First-principles data

| compound | symmetry | theory | result |
|---|---|---|---|
| Hf₅Cd₄Al | P4/mmm | DFT (PBEsol) | volume of the unit cell 197.4 Å³; number of formula units Z 1; volume per atom 19.74 Å³ |
| AgLi8 | I4/mmm | PET-OMat-S (machine-learned potential) | volume of the unit cell 332.3 Å³; number of atoms in the cell 18 |
| PbZn₄S₄Te | R3m | DFT (PBEsol) | volume of the unit cell (hexagonal axes, Z = 3) 698.9 Å³ |
| iridium | - | DFT (PBE) | volume of the unit cell (4 atoms) 58.11 Å³; volume per atom 14.53 Å³ |
| zirconium ruthenium phosphide | Pnma | r2SCAN+rVV10 | volume of the unit cell (12 atoms) 181.9 Å³; volume per atom 15.16 Å³ |
| cubic trivanadium silicide | - | r2SCAN meta-GGA | volume of the unit cell 102.3 Å³; number of atoms in the cell 8 |
| Rh2FeSn | I4/mmm | DFT (PBEsol) | volume of the unit cell (Z = 2) 116.8 Å³ |
| Cu₂PS₄ | I4̄2m | DFT (PBEsol) | volume of the unit cell 260.3 Å³; number of atoms in the cell 14 |
| YLuNi₂Sb₂ | P4̄m2 | DFT-LDA | volume of the unit cell (Z = 1) 117.6 Å³ |
| Cs₂TlCl₅ | I4mm | HSE06 hybrid DFT | volume of the unit cell (16 atoms) 617.8 Å³ |
| CuBe₂ScO₄ | P3̄m1 | r2SCAN meta-GGA | volume of the unit cell 76.64 Å³; number of formula units Z 1 |
| matlockite-type SrFI | - | DFT-LDA | volume of the unit cell 146.8 Å³; number of atoms in the cell 6 |
| NiSi | I41/amd | HISS | volume of the unit cell (8 atoms) 86.36 Å³ |
| ZnCd₃Hg₂Se₄Te₂ | Cm | r2SCAN meta-GGA | volume of the unit cell (Z = 2) 718.7 Å³ |
| Sr₂Mg₃Au₆ | R3̄c | r2SCAN meta-GGA | volume of the unit cell (hexagonal axes, Z = 6) 1462 Å³ |
| Zr₈OsRu | P1̄ | BEEF-vdW | volume of the unit cell (10 atoms) 208.9 Å³ |
| TaSi3C4 | P3m1 | PET-OMAD-S (machine-learned potential) | volume of the unit cell (Z = 1) 90.35 Å³; volume per atom 11.29 Å³ |
| In₂BNSb₂ | Cm | DFT-LDA | volume of the unit cell (Z = 2) 255.7 Å³; volume per atom 21.31 Å³ |
| Ti₄AuInN₂ | P6̄m2 | r2SCAN meta-GGA | volume of the unit cell 110.7 Å³; number of atoms in the cell 8 |
| SiZrO₄ | Cmmm | SevenNet-l3i5 (machine-learned potential) | volume of the unit cell 127.9 Å³; number of atoms in the cell 12 |
| Na₇USe₆ | R3 | r2SCAN+rVV10 | volume of the unit cell (hexagonal axes) 1127 Å³; number of atoms in the cell 42 |
| CsCl-type RhIn | Pm-3m | DFT (PBEsol) | volume of the unit cell 32.47 Å³; number of atoms in the cell 2 |
| TiTcO₄ | P2₁/c | r2SCAN+U | volume of the unit cell 129.2 Å³; number of atoms in the cell 12 |
| CaCl2 | Pnma | DFT (PBE) | volume of the unit cell (Z = 4) 322.3 Å³ |
| Li5Te2Br | Imm2 | HSEsol | volume of the unit cell (16 atoms) 379.7 Å³; volume per atom 23.73 Å³ |
| ZrAuAl₂ | P4/mmm | HSE06 hybrid DFT | volume of the unit cell 69.60 Å³; number of formula units Z 1 |
| Na₃Co(NO₂)₆ | R3̄ | r2SCAN+U | volume of the unit cell (hexagonal axes, 66 atoms) 777.5 Å³ |
| ordered MnGa₀.₇₅Al₀.₂₅ | Pmmm | MACE-MPA-0 (machine-learned potential) | volume of the unit cell (8 atoms) 109.6 Å³ |
| WReS₄ | P6̄m2 | rev-vdW-DF2 | volume of the unit cell (Z = 1) 107.0 Å³ |
| CoTi₂Se₄ | C2/m | r2SCAN meta-GGA | volume of the unit cell (Z = 2) 265.6 Å³ |
| PGO | P3 | revPBE | volume of the unit cell (Z = 3) 1089 Å³ |
| Sc₂Pt₉Ga | P4/mmm | DFT (PBEsol) | volume of the unit cell 182.3 Å³; number of formula units Z 1 |